DFT results

Calculations on TaS5 [P21/m] with r²SCAN+rVV10 yield a density of states at the Fermi level of 0.27 per eV per atom.

With HSE06, we obtain for CuSnIrS$_4$ [Imma, No. 74] an ε$_∞$ of 8.66, a refractive index n of 2.94, a Δn of 0.171, a reflectance R (hν < E$_g$) of 0.243 and an electronic polarizability of 22.6 Å³ per formula unit.

Calculations on MnSiO$_3$ (001) [Pbcn, No. 60] (top layer O, then SiO, from the bulk band edges) with HSE06 yield a surface ionisation energy of 6.99 eV.

With DD-RSH-CAM, we obtain for W on Ta's site in ferroelectric LiTaO3 [R3c] a charge-state transition level (+/0) referenced to the VBM of 4.57 eV, a charge-state transition level (+/0) under the CBM of 2.11 eV, a charge-state transition level (0/−) referenced to the VBM of 4.86 eV, a charge-state transition level (0/−) under the CBM of 1.82 eV, a charge-state transition level (−/2−) referenced to the VBM of 5.23 eV and a charge-state transition level (−/2−) under the CBM of 1.45 eV.